Simulation summary

Q: What does r2SCAN+U give for Ra2MnTaO6 (I4/mmm)?
A: The Curie-Weiss temperature θCW is -43 K.